DFT results

| compound | space group | system | method | frequency at 50% cumulative lattice thermal conductivity [cm^-1] | frequency at 90% cumulative lattice thermal conductivity [cm^-1] |
|---|---|---|---|---|---|
| X1-La₂SiO₅ | - | at 600 K | r2SCAN meta-GGA | 46 | 410 |
| MAX-phase GaTi₂N | - | at 300 K | r2SCAN meta-GGA | 89 | 250 |
| Ca₅Si₂N₆ | C2/c | at 600 K | r2SCAN meta-GGA | 139 | 701 |
| MnFeGaO4 | Imma | at 600 K | r²SCAN+U | 67 | 193 |
| Zr₂SeS₃ | Pmn2₁ | at 300 K | r²SCAN+rVV10 | 42 | 123 |
| intermetallic TaIr₇ | Fm-3m | at 300 K | r2SCAN meta-GGA | 108 | 145 |
| β-CrAsO₄ | - | at 600 K | r²SCAN+U | 79 | 193 |
| SnF4 | I4/mmm | at 600 K | r²SCAN+rVV10 | 79 | 201 |
| NbSmNaKO₅ | P4/nmm | at 300 K | r2SCAN meta-GGA | 49 | 298 |
| Ca₃FeN₃ (calcium iron nitride) | P6₃/m | at 300 K | r2SCAN meta-GGA | 75 | 175 |
| CoCaSi₂O₆ | C2/c | at 600 K | r²SCAN+U | 91 | 442 |
| SrZn2P2 | P-3m1 | at 300 K | r2SCAN meta-GGA | 69 | 106 |